First-principles data

When intermetallic Y₆MgAl₃ in P2₁/m is calculated with r2SCAN meta-GGA, the 4d orbital population per Y atom (occupied states) is 2.2, the occupied Y 4d band centre relative to E_F is -1.41 eV, the 3p orbital population per Al atom (occupied states) is 2.3 and the occupied Al 3p band centre relative to E_F is -1.84 eV. When Ca5Ni17Ge8 in Amm2 is calculated with r2SCAN meta-GGA, the 3d orbital population per Ni atom (occupied states) is 8.9, the occupied Ni 3d band centre relative to E_F is -1.97 eV, the 4s orbital population per Ge atom (occupied states) is 1.5, the occupied Ge 4s band centre relative to E_F is -9.58 eV, the 4p orbital population per Ge atom (occupied states) is 3.4 and the occupied Ge 4p band centre relative to E_F is -3.85 eV.